First-principles data

Crystal	Space group	Theory	Result
K2MoBr4Cl2	C2/m	r2SCAN+U+rVV10	electron effective mass at 5° from the a axis 3.1 m0; me* along b 5.5 m0; electron effective mass at 5° from c* 8.2 m0
CsRbGeOSe2	P-1	r2SCAN+rVV10	conduction-band effective mass at 21° from [01−1] 0.25 m0; conduction-band effective mass at 15° from [10−1] 0.53 m0; conduction-band effective mass at 6° from [111] 0.68 m0
SrPd2P3	P2_1/c	r²SCAN	me* along b 0.41 m0; conduction-band effective mass at 7° from [10−1] 0.69 m0; conduction-band effective mass at 24° from [101] 0.83 m0
Li3CuNi2O6	C2/m	r2SCAN+U	me* along b 1.8 m0; conduction-band effective mass at 5° from the c axis 2.1 m0; conduction-band effective mass 5° off the bc-plane normal 11 m0
Br2F5	P-1	r2SCAN+rVV10	conduction-band effective mass at 16° from [110] 12 m0; conduction-band effective mass at 7° from [1−10] 17 m0
K2LiBO3	C2	r²SCAN	conduction-band effective mass 30° off the bc-plane normal 0.46 m0; me* along b 0.57 m0; conduction-band effective mass at 30° from the c axis 0.62 m0
CsBeMnS3	Cmcm	r²SCAN	electron effective mass me* along the a direction 0.54 m0; me* along b 16 m0; electron effective mass along the c axis 33 m0
Nd2ZnMnO6	C2/m	r2SCAN+U	conduction-band effective mass at 5° from [10−1] 1.1 m0; electron effective mass at 25° from c* 1.3 m0; me* along b 1.4 m0
Tl2OsBr4F2	C2/m	r2SCAN+rVV10	conduction-band effective mass at 23° from [101] 7.2 m0; me* along b 10 m0; conduction-band effective mass at 14° from [10−1] 41 m0
SrBi3Fe3TiO12	R3	r2SCAN+U	effective mass of conduction electrons within the a–b plane 9.7 m0
Ruddlesden-Popper SrGd2Al2O7	-	r²SCAN	effective mass of conduction electrons within the a–b plane 1.2 m0; electron effective mass along the c axis 2.5 m0
Ca2FeSbO6	P2_1/m	r2SCAN+U	electron effective mass along [101] 27 m0
CsMnNpS3	P21/m	r2SCAN+rVV10	electron effective mass along [101] 0.95 m0; me* along b 2.3 m0; conduction-band effective mass at 2° from [10−1] 5.1 m0
Ce2ZrSe5	Pnma	r²SCAN	me* along b 0.91 m0; electron effective mass along the c axis 1.4 m0; electron effective mass me* along the a direction 1.8 m0
pyrargyrite Ag3SbS3	R3c	r2SCAN+rVV10	effective mass of conduction electrons within the a–b plane 0.47 m0; electron effective mass along the c axis 0.41 m0
Rb2AgAsS4	Fddd	r2SCAN+rVV10	electron effective mass along the c axis 0.57 m0; me* along b 0.58 m0; electron effective mass me* along the a direction 0.87 m0